tau-manganese aluminum, sulfur dissolved at low concentration
functional: r2SCAN
remark: it replaces Al; with a chemical potential of -0.6 eV for the replaced atom
enthalpy of solution from the pure element: 0.64 eV

Ni3PdN [Cmmm, #65]
functional: r2SCAN+SOC
total spin magnetisation (μ₀M_spin): 0.20 T

C6H12Cl6N8O2P6 [P-1, #2]
functional: r2SCAN+rVV10
EFG Vzz (O): 15.4 ×10²¹ V/m²
asymmetry parameter η of the O EFG tensor: 0.61
magnitude of CQ(O): 9.55 MHz
O NQR frequency ν_NQR (highest line): 2.70 MHz

Ba2PtTiO6 [Fm-3m], at 300 K
functional: r2SCAN
50% thermal conductivity accumulation frequency at 100 nm grain size: 89 cm⁻¹
90% thermal conductivity accumulation frequency at 100 nm grain size: 279 cm⁻¹